Computed values

Within GFN1-xTB (tight binding), Ga4SbAs3 in P-43m is found to have a volume of the unit cell of 202.5 Å³, a number of formula units Z of 1 and a volume per atom of 25.32 Å³.
Within r2SCAN, Hf2TiPd in P4/mmm is found to have a volume of the unit cell (Z = 1) of 75.40 Å³ and a volume per atom of 18.85 Å³.
Within r²SCAN+rVV10, La6P3TeS2 in C2/m is found to have a volume of the unit cell (Z = 2) of 668.9 Å³.
Within r2SCAN, CrSb2 in Pnnm is found to have a volume of the unit cell of 140.6 Å³ and a number of atoms in the cell of 6.
TaMo in Pm-3m was studied in PBEsol, where its volume of the unit cell equals 32.68 Å³ and its number of atoms in the cell equals 2.
epsilon-Ag3Sn in Pmmn was studied in PBEsol, where its volume of the unit cell equals 144.0 Å³ and its number of formula units Z equals 2.
HfTiAl2 in P4/mmm was studied in r2SCAN, where its volume of the unit cell equals 69.64 Å³ and its number of formula units Z equals 1.
BaIrSbF in P4/nmm was studied in PBEsol, where its volume of the unit cell (8 atoms) equals 175.0 Å³.
Within PBEsol, HfSn3O8 in Immm is found to have a volume of the unit cell of 294.6 Å³ and a number of atoms in the cell of 24.
Within r2SCAN, SnGeSi2O8 in C2 is found to have a volume of the unit cell of 362.6 Å³ and a number of formula units Z of 2.
Within r2SCAN, Ba2LuO3(O2) in Pmmn is found to have a volume of the unit cell (Z = 2) of 267.2 Å³.
B3 aluminum monophosphide was studied in SevenNet-l3i5 (machine-learned potential), where its volume of the unit cell (8 atoms) equals 166.4 Å³ and its volume per atom equals 20.80 Å³.
Within LDA, Hg2Ge2Bi3As in C2 is found to have a volume of the unit cell of 481.7 Å³, a number of formula units Z of 2 and a volume per atom of 30.11 Å³.
TaNbPdS6 in Cm was studied in rVV10, where its volume of the unit cell equals 360.0 Å³ and its number of atoms in the cell equals 18.
CaAl2P2 in P63/mmc was studied in MACE-MPA-0 (machine-learned potential), where its volume of the unit cell (10 atoms) equals 214.1 Å³.
Within PBEsol, HfWRuC in P-6m2 is found to have a volume of the unit cell (8 atoms) of 108.5 Å³.